Computed values

r2SCAN+SOC run on ordered Mg₀.₅Cd₀.₅Te [Pmc2₁, no. 26], conduction electrons finished: Seebeck coefficient at 300 K (doping 1e+18 per cm³) = -263 μV/K, Seebeck coefficient at 300 K (doping 1e+19 per cm³) = -100 μV/K, Seebeck coefficient at 300 K (doping 1e+20 per cm³) = -26 μV/K
r2SCAN meta-GGA run on hexagonal La₂O₃, Y–Zr complex (Y_La–Zr_La) finished: binding energy (positive if they attract) (Y_La(0) + Zr_La(+1) → Y_La–Zr_La(+1)) = 0.09 eV, binding energy (positive if they attract) (Y_La(0) + Zr_La(-1) → Y_La–Zr_La(-1)) = 0.18 eV